1. Ti3Si5C8 (P3m1): rev-vdW-DF2 cell volume V 183.4 Å³, number of formula units Z 1
2. GaScO3 (Cm): MACE-MPA-0 (machine-learned potential) cell volume V (20 atoms) 242.7 Å³
3. WRuGe2 (Fm-3m): r2SCAN meta-GGA cell volume V (16 atoms) 230.6 Å³
4. ZnIn5Zr2O12 (R3): r2SCAN meta-GGA cell volume V (hexagonal axes, 60 atoms) 762.6 Å³
5. In5GaAlN7 (R3m): DFT (PBEsol) cell volume V (hexagonal axes) 483.3 Å³, number of atoms in the cell 42, volume per atom 11.51 Å³
6. HfV2C2 (Imm2): DFT (PBEsol) cell volume V (Z = 2) 116.4 Å³
7. BaCu2AlS4 (I-42m): DFT (PBEsol) cell volume V (16 atoms) 327.1 Å³
8. MgGe2O5 (Cmcm): r2SCAN+D3(BJ)-ATM cell volume V (Z = 4) 336.4 Å³
9. C8H20Br2CoO6 (P-1): r2SCAN+rVV10 cell volume V 344.8 Å³, number of formula units Z 1, volume per atom 9.320 Å³
10. WRu3 (Pmmm): PET-OMat-S (machine-learned potential) cell volume V 57.66 Å³, number of atoms in the cell 4
11. LiLaTiO4 (I4mm): HSE06 hybrid DFT cell volume V 175.7 Å³, number of atoms in the cell 14
12. ZrIrB4 (Pbam): r2SCAN meta-GGA cell volume V (24 atoms) 232.3 Å³, volume per atom 9.680 Å³